First-principles data

Calculations on Zr8Cu2FeNi (P422) with r2SCAN+rVV10 yield a cell volume (Z = 1) of 221.4 Å³ and a volume per atom of 18.45 Å³.